Calculated properties

MoBr2Cl2 in #12
functional: optB86b-vdW
remark: doubtful: it includes the strain energy of another functional's geometry
ΔHf: -0.98 eV per atom

Y3Fe2B2N3 in #139
functional: DFT (PBEsol)
ΔHf: -1.28 eV per atom

FrPtTl in #12
functional: r2SCAN meta-GGA
ΔHf: -0.18 eV per atom

Fe2O3 in P-6m2
functional: HSE06 hybrid DFT
ΔHf: -1.64 eV per atom
expt.: Fe2O3 (R-3c): formation enthalpy = -824.2 kJ/mol

HfZrTiNi3PdAs4 in #6
functional: r2SCAN meta-GGA
ΔHf: -0.81 eV per atom

LaAu2Ge2 in #139
functional: RPBE
ΔHf: -0.59 eV per atom

TiPtPd in #129
functional: vdW-DF2
ΔHf: -0.77 eV per atom

Pb3TiO5 in P21
functional: r2SCAN meta-GGA
ΔHf: -1.94 eV per atom

RbLi2SbBr6 in R-3
functional: vdW-DF-cx
ΔHf: -1.65 eV per atom

Pb5S3Se2 in R-3m
functional: PET-MAD-S 1.6 (machine-learned potential)
ΔHf: -0.70 eV per atom

ordered Rb0.5K0.5P3 in #124
functional: PET-MAD-S 1.6 (machine-learned potential)
ΔHf: 0.05 eV per atom

NaNbS2 in P63/mmc
functional: r2SCAN meta-GGA
ΔHf: -1.44 eV per atom